Computed values

LaCo2GeSi in I4mm was studied in r2SCAN, where its normalized volume derivative of the magnetic moment, (V/M)(dM/dV) equals 2.56 and its bulk modulus equals 106 GPa.
A (111) slab of LiAgF4 in C2/c was studied in r2SCAN+rVV10, where its surface energy σ equals 0.48 J m⁻².
Within r2SCAN, AuAlSn in P4/nmm is found to have a mean Bader charge on gold atoms of -2.18 e, a mean Bader charge on aluminum atoms of 1.87 e and a mean Bader charge on tin atoms of 0.31 e.
PtTe2 in P63mc was studied in SCAN (remark: doubtful: it includes the strain energy of another functional's geometry), where its enthalpy of formation equals -0.54 eV/atom. Measurements on PtTe2 (P-3m1) find a formation enthalpy of -14 kcal/mol, or -0.202 eV/atom (298 K).